DFT (r2SCAN) predicts that Co4Si14Tm5 in P21/c has an energy above hull of 0.0 meV/atom, a states at Fermi level of 0.28 per eV per atom, an unenhanced Sommerfeld coefficient of 15.4 mJ/(mol K²), a density of 6.79 g/cm³ and a net moment without 4f moments of 1.31 μB per formula unit.
r²SCAN, harmonic, at constant volume gives Ni3P4S2Sc6 in Cmcm a harmonic heat capacity at 298 K by r2SCAN of 333 J/(mol K).
DFT (r2SCAN) gives CaPt3Si2 in C2/m an energy above hull of 1 meV/atom, a cohesive energy of 5.73 eV/atom, a states at Fermi level of 0.34 per eV per atom, an unenhanced Sommerfeld coefficient of 4.74 mJ/(mol K²), a density of 11.24 g/cm³ and a formation energy with spin-orbit coupling of -0.963 eV/atom.
PBEsol+DMFT predicts that CoS4Ti2 in C2/m has an electronic heat capacity coefficient γ of 18.599 mJ/(mol K²).
PBEsol+DMFT gives Al3NiRu2 in P4/mmm (uniaxial [001] strain of -1.6%) an electronic heat capacity coefficient γ of 8.208 mJ/(mol K²).
DFT (r2SCAN) gives Cr5GaRh6 in Immm a cohesive energy of 4.66 eV/atom, a states at Fermi level of 0.77 per eV per atom, an unenhanced Sommerfeld coefficient of 21.7 mJ/(mol K²) and a density of 9.63 g/cm³.
PBEsol+DMFT gives NiO4V in C2/m an electronic heat capacity coefficient γ of 18.498 mJ/(mol K²).
r²SCAN+rVV10, harmonic gives AsKZn in P4/nmm a ratio of the lowest phonon gap's upper edge to its lower (1 if there is no gap) by r2SCAN of 1, a zero-point energy by r2SCAN of 24.4 meV per atom and a vibrational entropy at 298 K by r2SCAN of 115.2 J/(mol K).